According to GGA-PBEsol, CaBi2GeO6 (R3) has a unit-cell volume (hexagonal axes, 30 atoms) of 403.0 Å³ and a volume per atom of 13.43 Å³. According to DFT-LDA, KNaMg₂P₂ (P4mm, #99) has a volume of the unit cell of 133.2 Å³, a number of atoms in the cell of 6 and a volume per atom of 22.20 Å³. According to DFT-LDA, rutile NbO₂ (P4₂/mnm, #136) has a unit cell volume (Z = 2) of 67.65 Å³. According to r²SCAN, Ba₂AsBr (R-3m, #166) has a volume of the conventional unit cell (hexagonal axes) of 467.1 Å³ and a number of formula units Z of 3. At the GGA-PBEsol level, TiTaW2 (P4mm) shows a volume of the conventional unit cell (4 atoms) of 64.62 Å³ and a volume per atom of 16.15 Å³. According to GGA-PBE, antiperovskite Sr3PbO (Pm-3m) has a unit cell volume of 140.4 Å³ and a number of formula units Z of 1. According to HSE, MgZnTe2 (Pmn21) has a unit cell volume of 250.1 Å³ and a number of atoms in the cell of 8. At the r²SCAN level, NaHg (I4/mmm, #139) shows a conventional cell volume (Z = 8) of 403.4 Å³ and a volume per atom of 25.21 Å³. At the r2SCAN+U level, CuB₂O₄ (I-42d, #122) shows a volume of the unit cell (Z = 12) of 743.4 Å³. At the DFT-LDA level, 3R-MoTe₂ shows a unit cell volume (hexagonal axes, Z = 3) of 215.3 Å³. According to DFT-LDA, Sn₅Si₇ (P3m1, #156) has a unit cell volume of 296.6 Å³ and a number of atoms in the cell of 12. At the MEAM (force field) level, Ni₇Cu₂ (P-31m, #162) shows a volume of the conventional unit cell of 99.92 Å³ and a number of formula units Z of 1. At the r2SCAN+D3(BJ) level, InAl₃Sb₄ (P3m1, #156) shows a unit cell volume of 243.4 Å³ and a number of formula units Z of 1. At the r²SCAN level, Mg₄V₄Cr₅Cu₄Zn₃Sn₄ (C2/m, #12) shows a cell volume V of 767.0 Å³ and a number of atoms in the cell of 48. According to r2SCAN+rVV10, WOBr4 (I4) has a unit cell volume (12 atoms) of 314.3 Å³. According to rev-vdW-DF2, W2GeSiO8 (Pmmm) has a unit cell volume of 122.0 Å³ and a number of atoms in the cell of 12.